First-principles data

We ran PET-MAD-S 1.6 (machine-learned potential) on BeCd2S4Zn [#160] and found that its volume of the conventional unit cell (hexagonal axes) is 504.1 Å³ and its number of formula units Z is 3.
We ran HSE06+D3 on KNaTe [#62] and found that its volume of the unit cell is 372.1 Å³ and its number of formula units Z is 4.
When BaNaP6 [#8] is calculated with MACE-MPA-0 (machine-learned potential), the volume of the unit cell (Z = 2) is 378.1 Å³.
We ran PBEsol on CN3Nb2Ta2 [#156] and found that its cell volume V (Z = 1) is 86.78 Å³.
We ran optB86b-vdW on N2Ti3 [#167] and found that its volume of the unit cell (hexagonal axes) is 333.3 Å³ and its number of formula units Z is 6.
When Cd2Mg2S5Zn [#44] is calculated with PET-OMat-S (machine-learned potential), the unit cell volume (20 atoms) is 473.2 Å³.
We ran r²SCAN+U+rVV10 on AlS3Ti [#12] and found that its unit cell volume is 1486 Å³, its number of atoms in the cell is 80 and its volume per atom is 18.57 Å³.
When Pb5RuSn3 [#38] is calculated with r2SCAN, the unit cell volume is 496.2 Å³ and the number of atoms in the cell is 18.
When YSc2Ga2N5 [R-3m] is calculated with r²SCAN+D3(BJ), the cell volume V (hexagonal axes) is 332.1 Å³, the number of formula units Z is 3 and the volume per atom is 11.07 Å³.
We ran r2SCAN on cubic LaFeO3 [Pm-3m] and found that its conventional cell volume is 58.66 Å³, its number of formula units Z is 1 and its volume per atom is 11.73 Å³.
We ran PBEsol on Fe2Mn2Ni2Pt [#12] and found that its unit cell volume is 168.5 Å³ and its number of formula units Z is 2.
When Hg3BClF3 [Cm] is calculated with r²SCAN+rVV10, the conventional cell volume is 321.6 Å³, the number of formula units Z is 2 and the volume per atom is 20.10 Å³.